r²SCAN gives intermetallic Nb5IrGa2 (space group I4/mmm) a volume of the conventional unit cell (16 atoms) of 266.5 Å³. GGA-PBE gives Al6C3P2 (space group R-3m) a unit cell volume (hexagonal axes) of 481.6 Å³ and a number of atoms in the cell of 33. GGA-PBEsol predicts that Bi4Sc4TeSe3 (space group I4mm) has a volume of the unit cell of 596.0 Å³ and a number of formula units Z of 2. r²SCAN predicts that intermetallic Ti2RuAgAl2 (space group P-6m2) has a cell volume V of 92.69 Å³ and a number of atoms in the cell of 6. AM05 gives In3HgCd2Sb3S3 (space group Cm) a unit cell volume of 734.2 Å³ and a number of formula units Z of 2. GGA-PBEsol gives Pd8Se7S (space group P1) a unit-cell volume of 306.4 Å³, a number of formula units Z of 1 and a volume per atom of 19.15 Å³. HSE06+D3 gives Zn9O8(OH)F (space group P21) a cell volume V (40 atoms) of 454.4 Å³. GGA-PBEsol predicts that BeFeCo2 (space group P4/mmm) has a unit cell volume of 39.04 Å³ and a number of formula units Z of 1. r2SCAN+rVV10 predicts that calcium bismuth sulfide (Ca7Bi2S10) (space group R-3m) has a unit cell volume (hexagonal axes, 57 atoms) of 1354 Å³. r2SCAN+D3(BJ) predicts that potassium silver fluoride (KAgF5) (space group C2/m) has a conventional cell volume (14 atoms) of 200.7 Å³ and a volume per atom of 14.33 Å³. GGA-PBEsol predicts that strontium platinum germanide (SrPt2Ge) (space group R-3m) has a cell volume V (hexagonal axes) of 260.1 Å³ and a number of formula units Z of 3. r²SCAN predicts that indium gallium arsenide (InGa2As3) (space group P3m1) has a cell volume (6 atoms) of 147.8 Å³.